* antifluorite CMg2, -1.2% [001] uniaxial strain: PBEsol static k value 16.2
* wurtzite SeZn (P6_3mc), biaxially strained by +1.5% in the (0001) plane, cell otherwise fixed: PBEsol (remark: doubtful) static k value 10.4 [lab value: unstrained SeZn (zincblende, F-43m): static permittivity 9.2]